Compound	Space group	Case	Method	Remark	Result
L-Mg2NF	-	vanadium substitutional on Mg	HSE	-	transition level above valence band (+3/+2) 0.08 eV; transition level below conduction band (+3/+2) 3.52 eV; transition level above valence band (+2/+1) 1.70 eV; transition level below conduction band (+2/+1) 1.90 eV; transition level above valence band (+1/0) 2.44 eV; transition level below conduction band (+1/0) 1.16 eV
HfSiO4	I41/amd	interstitial As	DD-RSH-CAM	-	transition level above valence band (0/-1) 5.47 eV; transition level below conduction band (0/-1) 3.45 eV; transition level above valence band (-1/-3) 6.08 eV; transition level below conduction band (-1/-3) 2.84 eV
wurtzite BeO	P63mc	Ga on Be's site	HSE	-	transition level above valence band (+1/-1) 7.03 eV; transition level below conduction band (+1/-1) 2.54 eV; transition level above valence band (-1/-3) 8.74 eV; transition level below conduction band (-1/-3) 0.83 eV
GaAlTe3 (gallium aluminum telluride)	Cc	Fe substitutional on Ga	r2SCAN+rVV10 with HSE06 band edges	-	transition level above valence band (0/-1) 0.58 eV; transition level below conduction band (0/-1) 0.83 eV
strontianite (SrCO3)	Pnma	Li substitutional on Sr	HSE	further charges may be stable	transition level above valence band (0/-1) 0.78 eV; transition level below conduction band (0/-1) 5.67 eV
wollastonite-type CaGeO3	-	La substitutional on Ca, 2i position, fractional coordinates 0.26, 0.43, 0.71	r2SCAN with HSE06 band edges	-	transition level above valence band (+1/0) 4.31 eV
Zn2AlO2N	Cmc21	vacant O site	HSE	further charges may be stable	transition level above valence band (+2/0) 1.52 eV; transition level below conduction band (+2/0) 1.79 eV
AuAlTe2 (gold aluminum telluride)	Ibam	interstitial H	HSE	-	transition level above valence band (+1/0) 0.96 eV; transition level below conduction band (+1/0) 0.44 eV; transition level above valence band (0/-1) 1.35 eV; transition level below conduction band (0/-1) 0.06 eV
Ge4SeS3	P-1	Se vacancy	HSE	-	transition level above valence band (+2/0) 0.56 eV; transition level below conduction band (+2/0) 1.08 eV; transition level above valence band (0/-1) 1.09 eV; transition level below conduction band (0/-1) 0.56 eV; transition level above valence band (-1/-2) 1.10 eV; transition level below conduction band (-1/-2) 0.54 eV
diamond cubic Si	-	substitutional C atom neighboring a Si vacancy	r²SCAN	-	transition level above valence band (+1/0) 0.07 eV; transition level above valence band (0/-1) 0.40 eV; transition level above valence band (-1/-2) 0.78 eV
Ba-Mg-Bi compound Ba2MgBi2	Cmc21	interstitial H	HSE	-	transition level above valence band (+1/-1) 0.26 eV; transition level below conduction band (+1/-1) 0.69 eV
CoSbS3	Pnma	F on S's site, site 4c at 0.28 0.25 0.21	HSE	further charges may be stable	transition level above valence band (+1/-1) 0.61 eV; transition level below conduction band (+1/-1) 0.44 eV
LiAgBi2S4 (lithium silver bismuth sulfide)	P2/m	vacant S site, Wyck. pos. 2m, x/a = 0.24, y/b = 0, z/c = 0.75	r2SCAN with HSE06 band edges	further charges may be stable	transition level above valence band (+2/0) 0.42 eV; transition level below conduction band (+2/0) 0.77 eV
beta-Ga2O3	-	vacant Ga site neighboring a vacant O site	HSE	v_Ga–v_O can rearrange into a lower defect; at or just beyond a band edge in HSE06	transition level above valence band (-1/-3) 4.18 eV; transition level below conduction band (-1/-3) 0.00 eV
CuAl3As2Se2	P-4m2	Fe substitutional on Cu	r2SCAN with HSE06 band edges	-	transition level above valence band (+1/0) 1.26 eV; transition level below conduction band (+1/0) 0.77 eV
Ca6Bi2AsP	P21/c	O on P's site	HSE	-	transition level above valence band (+1/0) 1.37 eV; transition level below conduction band (+1/0) 0.00 eV